Compound; Symmetry; Functional; Result
Mg7Pd2Ga2; C2/m; r²SCAN; "average Bader volume per Mg atom 7.8 Å^3; average Bader volume per Pd atom 42.2 Å^3; average Bader volume per Ga atom 31.8 Å^3"
Li4Ti3V3Sb2O16; P1; r²SCAN+U; "average Bader volume per Li atom 3.4 Å^3; average Bader volume per Ti atom 6.9 Å^3; average Bader volume per V atom 7.6 Å^3; average Bader volume per Sb atom 17.2 Å^3; average Bader volume per O atom 14.3 Å^3"
IrAt3; C2/m; r²SCAN+rVV10; "average Bader volume per Ir atom 20.0 Å^3; average Bader volume per At atom 40.6 Å^3"
La3MgCu3; Cmcm; r²SCAN; "average Bader volume per La atom 26.4 Å^3; average Bader volume per Mg atom 13.4 Å^3; average Bader volume per Cu atom 25.5 Å^3"